At the DFT-PBEsol level, Si₂C₅ (Pna2₁) shows a k²_max (thickness-shear mode) of 24.4 %, a largest thin-film transverse piezoelectric coefficient e31,f of 0.60 C/m2 and a highest thin-film figure of merit for energy harvesting (e31,f²/ε) of 3.4 GPa.